Calculated properties

r2SCAN+rVV10 gives monoclinic Cu₂GeS₃ a net magnetization of 0.00 Bohr magnetons per atom.
r²SCAN gives F3 K1 Pd1 (space group Pnma) a site magnetic moment (max.) of 1.45 μB and a saturation magnetization of 0.30 T.
PBE+D3(BJ) predicts that a sheet of ZrSe3 (space group P21/m) (1 layer) has a cleaving energy of 0.44 J/m^2.
HSE06+D3 predicts that Hf1 Si1 Te4 (space group Cmc2₁) has a calculated smallest direct band-gap energy Eg,dir of 0.67 eV, a mass density of 7.48 g/cm3 and a decomposition energy (negative if stable) of -16 meV/atom.
r²SCAN gives anhydrite (CaSO₄) (space group Cmcm) a net magnetization of 0.00 Bohr magnetons per atom.
PBEsol gives Sc2TaNbRu2Fe2 (space group Pma2) (2 + 2 superlattice) (remark: doubtful) a largest on-site spin moment of 0.257 μB.
HSE06 gives Ca1 Po4 Rb2 Sn1 (space group I4̄2m) a calculated band gap Eg of 1.41 eV.
r²SCAN gives BaGe4 (space group I4/mmm) a mean atomic volume of 24.6 Å³ per atom.
rev-vdW-DF2 predicts that TaMo3 (space group Cmmm) has a calculated band gap Eg of 0.00 eV.
r²SCAN predicts that Fe2 Se10 Sr7 (space group C2/m) has a site magnetic moment (max.) of 3.42 μB, a saturation magnetization of 0.00 T and a min(E_non-FM) − EFM of -198 meV per magnetic atom.
PET-OMAD-S (machine-learned potential) gives rock-salt ScSb (space group Fm-3m) a speed of sound (longitudinal, polycrystalline) of 4.533 km s⁻¹, a speed of sound (shear waves, polycrystal) of 2.533 km s⁻¹ and an elastic-constant Debye temperature TD of 289.3 K.
BEEF-vdW predicts that Al4 Ca1 Tb1 (space group F4̄3m) has a mean atomic volume of 20.6 Å³ per atom.
r2SCAN+rVV10 gives Br6 Ge2 Ra1 (space group P4/mmm) a net magnetization of 0.00 Bohr magnetons per atom.
PET-OMAD-S (machine-learned potential) gives cubic BaSnO₃ (space group Pm3̄m) a K0 of 146 GPa. As measured, it has a bulk modulus of 146 GPa (cubic, ceramic).
PBE predicts that Ni1 Pb1 Sn3 Sr1 (space group Cmcm) has a mean atomic volume of 26.0 Å³ per atom.
r2SCAN+rVV10 predicts that BaBiO2Br (space group Cmmm) has a mass density of 6.59 g/cm3, a decomposition energy (negative if stable) of 32 meV/atom and a cohesive energy of the solid of 4.55 eV/atom.